First-principles data

When In6Mg10Zn in P-31m, #162 is calculated with r2SCAN meta-GGA, the n(Zn 3d) per atom summed over filled states is 10, the E_F-referenced center of mass of the occupied Zn 3d partial DOS is -7.58 eV, the n(In 5s) per atom summed over filled states is 1.7, the E_F-referenced center of mass of the occupied In 5s partial DOS is -5.56 eV, the n(In 5p) per atom summed over filled states is 3.2 and the E_F-referenced center of mass of the occupied In 5p partial DOS is -2.57 eV.

When CuNb2Pt9 in P4/mmm, #123 is calculated with r2SCAN meta-GGA, the L* (CIELAB colour) is 84, the a* is 0.00, the CIELAB b* (+ yellow, − blue) is 2 and the CIELAB chroma is 2.

When simple hexagonal Sn is calculated with r2SCAN meta-GGA, the main component V_zz of the EFG tensor at Sn is -8.26 ×10²¹ V/m² and the asymmetry parameter η of the Sn EFG tensor is 0.00.

We ran r2SCAN meta-GGA on F3NSr3 in P2_1/m, #11 and found that its lowest ω_opt(Γ) (< 0 if imaginary) is 57.07 1/cm.

We ran r2SCAN+D4 on BiMoO4Cl in P21/m and found that its volume per atom is 16.1 Å³/atom.

When Sr2SnSe2S2 in P21/m is calculated with r2SCAN+rVV10, the CBM effective mass is 0.48 m_0.

When gamma′-AlNi3 in Pm-3m, #221 (+2.4% biaxial strain in the (110) plane) is calculated with HISS, the volume per atom is 11.4 Å³/atom.

We ran r2SCAN+U on Ag2CuF7Fe in C2/c, #15 and found that its heat of formation is -1.91 eV atom⁻¹.

We ran r2SCAN+rVV10 on a Rb2Se3(010)/tetragonal PbTiO3(100) junction and found that its W_sep is 0.79 J/m², its shortest interatomic distance across the interface is 2.73 Å and its potential step due to the interface dipole is -1.67 eV.

We ran r2SCAN+rVV10 on AuSr2 in C2/m, #12 and found that its density of states at the Fermi level with spin-orbit coupling is 0.76 per eV per atom.

When a MgGeP2(110)/MgSiAs2(110) junction is calculated with r2SCAN+rVV10, the W_sep is 1.82 J/m², the shortest interatomic distance across the interface is 2.25 Å and the interface dipole barrier is -0.02 eV.

When RhPt4 in I4/m is calculated with r2SCAN meta-GGA, the theoretical energy band gap is 0.00 eV.

We ran r2SCAN meta-GGA on BeNaSb in P6_3/mmc, #194 and found that its rigidity modulus is 27.2 GPa, its elastic modulus (E) is 65.4 GPa, its transverse contraction ratio is 0.20, its density is 3.68 g cm⁻³, its incompressibility K is 30.5 GPa and its universal anisotropy factor A_U is 2.8. As measured, it has a density of 3.71 g/cm³ (Ni2In type, directly measured density).

We ran r2SCAN+U on CaCoO8P2Sr in P-1, #2 (at 300 K) and found that its lattice thermal conductivity is 2.0 W m-1 K-1, its κ_lat without phonon-isotope scattering is 2.0 W m-1 K-1, its polycrystalline lattice thermal conductivity (100 nm grain size) is 1.7 W m-1 K-1, its thermal diffusivity of the lattice is 0.88 mm²/s, its ρc_v is 2.27 MJ/(m³ K) and its heat-capacity-weighted anharmonic linewidth (% of frequency) is 3.0.

When ScSe3 in Cmcm is calculated with r2SCAN+rVV10, the R(450 nm) is 47 %, the R(550 nm) is 42 %, the R(633 nm) is 67 % and the R(650 nm) is 68 %.

When n-type carriers in AgF5Sn in C2/c, #15 is calculated with HSE06 + SOC, the thermoelectric power at 600 K and a carrier density of 1e+18 cm⁻³ is -502 μV/K, the thermoelectric power at 600 K and a carrier density of 1e+19 cm⁻³ is -307 μV/K and the thermoelectric power at 600 K and a carrier density of 1e+20 cm⁻³ is -130 μV/K.

We ran r2SCAN+U on Ba2CaCr2O6 in I4/mmm (at 300 K) and found that its median v_g of heat-carrying phonons along the κ_max direction is 2.2 km/s and its median τ_ph (heat carriers, highest-κ direction) is 8.6 ps.

We ran r2SCAN+rVV10 on TlZnGaCl4 in P21/m and found that its minimum Zn–Cl interatomic distance is 2.23 Å, its minimum Ga–Cl interatomic distance is 2.74 Å and its minimum Tl–Cl interatomic distance is 3.14 Å.

We ran HSE06 hybrid DFT on C16H14ClNO in P21 and found that its theoretical energy band gap is 5.01 eV.

When BaGe2IrRu in I-4m2, #119 is calculated with r2SCAN meta-GGA, the main component V_zz of the EFG tensor at Ge is 7.35 ×10²¹ V/m², the asymmetry parameter η of the Ge EFG tensor is 0.30, the magnitude of the Ge quadrupole coupling constant is 34.8 MHz and the highest nuclear quadrupole resonance frequency of germanium is 5.76 MHz.

When Al2O6Sr3 in I4/mmm, #139 is calculated with HSE06 hybrid DFT, the theoretical direct band gap is 3.86 eV and the theoretical E_g^SOC is 3.68 eV. As measured, Al2O6Sr3 (Pa-3) has a band gap of 6.3 eV.

We ran r2SCAN + SOC on C8H2Ag5N5O9 in P-1 and found that its spin-splitting energy ΔE (VB) is 0.00 meV, its coefficient α of the SOC-induced valence-band spin splitting is 0.00 eV Å, its energy separation of the spin-split conduction bands is 0.00 meV and its linear spin-splitting coefficient of the conduction band is 0.00 eV Å.

When AgF6MgNi in C2/c, #15 is calculated with r2SCAN+U and PBEsol+U, the electronic dielectric constant is 3.38, the lattice contribution to the permittivity ε_latt is 3.17, the refr. index is 1.84, the birefringence is 0.200, the reflectance in the transparent region below the gap is 0.087 and the electronic polarizability is 11.7 Å³ per formula unit.

We ran mBEEF on Cd2InPt in P4/mmm, #123 and found that its volume per atom is 18.9 Å³/atom.